DFT results

Q: What does LDA give for Mn₄SeTe₃ (P4mm)?
A: The unit cell volume is 191.2 Å³ and the number of atoms in the cell is 8.

Q: What does r²SCAN give for NbWS (P4/nmm)?
A: The volume of the unit cell (6 atoms) is 101.6 Å³.

Q: What does PBEsol give for SrCaTi2O6 (P4/mmm)?
A: The cell volume is 115.9 Å³ and the number of formula units Z is 1.

Task: estimate the r2SCAN+rVV10 result for Hf₂S₅ (P4₂/nmc).
Answer: cell volume 238.1 Å³ and number of atoms in the cell 14

Q: What does HSE06 give for NbBiO₄ (Cmc2₁)?
A: The volume of the unit cell is 335.3 Å³, the number of formula units Z is 4 and the volume per atom is 13.97 Å³.

Q: What does r2SCAN+rVV10 give for C₁₀H₁₆N₂O₃Te₄ (C2/c)?
A: The cell volume V is 1794 Å³, the number of formula units Z is 4 and the volume per atom is 12.81 Å³.

Q: What does MACE-MPA-0 (machine-learned potential) give for Mg₄CsPAs₂ (P4/mmm)?
A: The unit cell volume (8 atoms) is 215.3 Å³.

Q: What does PBE give for Be3La2P4 (P-6m2)?
A: The conventional cell volume (9 atoms) is 199.9 Å³.

Task: estimate the SevenNet-0 (machine-learned potential) result for TiO₂-II (Pbcn).
Answer: cell volume V (12 atoms) 126.0 Å³ and volume per atom 10.50 Å³

Task: estimate the r²SCAN result for Ca3InAs3 (Pnma).
Answer: cell volume (Z = 4) 726.3 Å³ and volume per atom 25.94 Å³

Q: What does SevenNet-l3i5 (machine-learned potential) give for Ni₃Ti (Pmmn)?
A: The unit cell volume (Z = 2) is 93.48 Å³ and the volume per atom is 11.69 Å³.

Q: What does PET-OMat-S (machine-learned potential) give for CdLaGe (P6̄m2)?
A: The conventional cell volume (Z = 1) is 78.43 Å³.

Q: What does r²SCAN give for Ni₄Ge₃Si (Pm)?
A: The unit-cell volume is 103.6 Å³ and the number of formula units Z is 1.

Q: What does PBEsol give for InCuPtSc (F4̄3m)?
A: The cell volume is 265.8 Å³, the number of atoms in the cell is 16 and the volume per atom is 16.61 Å³.

Task: estimate the r²SCAN result for Au₄Pt₃La₂ (Fmmm).
Answer: volume of the conventional unit cell 722.2 Å³ and number of atoms in the cell 36

Task: estimate the r²SCAN result for Cu₂Co₄Nb₅Ta (I4/mmm).
Answer: volume of the unit cell 340.2 Å³, number of formula units Z 2 and volume per atom 14.18 Å³

Q: What does PBEsol give for AgScS₂ (P3m1)?
A: The cell volume V (Z = 1) is 80.21 Å³.

Q: What does r2SCAN+SOC give for Ga₂Ru₃Nb₃ (R3m)?
A: The unit cell volume (hexagonal axes, 24 atoms) is 366.2 Å³.

Task: estimate the rev-vdW-DF2 result for IrTlI₆ (R3̄m).
Answer: cell volume V (hexagonal axes, Z = 3) 1036 Å³

Task: estimate the PBEsol result for Ni₂La₂O₅ (C2/c) (remark: doubtful).
Answer: unit-cell volume (Z = 4) 434.8 Å³

Task: estimate the PET-OMAD-S (machine-learned potential) result for CuCsC₂ (P4₂/mmc).
Answer: unit cell volume 217.5 Å³ and number of formula units Z 2

Q: What does PBEsol give for B₄AsN₃ (P4̄3m)?
A: The cell volume V is 61.44 Å³ and the number of atoms in the cell is 8.

Q: What does r²SCAN give for Ga₃Sc₁₀Te₃ (P6̄2m)?
A: The unit cell volume (Z = 1) is 346.7 Å³.

Q: What does TM give for Ba2C2Br (C2/c)?
A: The conventional cell volume (Z = 4) is 546.3 Å³.

Q: What does r2SCAN+rVV10 give for InScSe₂ (R3̄m)?
A: The unit cell volume (hexagonal axes, 12 atoms) is 300.7 Å³.

Task: estimate the SevenNet-0 (machine-learned potential) result for Sn₆CuNi (R3̄).
Answer: cell volume (hexagonal axes) 565.2 Å³ and number of atoms in the cell 24

Task: estimate the PBEsol result for Hf₄AlN₃ (P6₃/mmc).
Answer: cell volume V 214.4 Å³, number of formula units Z 2 and volume per atom 13.40 Å³

Task: estimate the HSE06 result for Fe₂Ag₂TeSe₃ (C2).
Answer: volume of the conventional unit cell 415.2 Å³, number of atoms in the cell 16 and volume per atom 25.95 Å³

Q: What does r2SCAN+U give for V₃K₂SbO₁₀ (Pna2₁)?
A: The unit cell volume (Z = 4) is 972.8 Å³.

Task: estimate the PET-OMat-S (machine-learned potential) result for monoclinic AlNbO4 (C2/m).
Answer: volume of the conventional unit cell 293.3 Å³ and number of formula units Z 4

Task: estimate the PBEsol result for In3GaAs3Bi (P4/mmm).
Answer: unit cell volume 190.9 Å³, number of atoms in the cell 8 and volume per atom 23.86 Å³

Q: What does PBEsol give for MgS (P6₃mc)?
A: The conventional cell volume (Z = 4) is 180.5 Å³.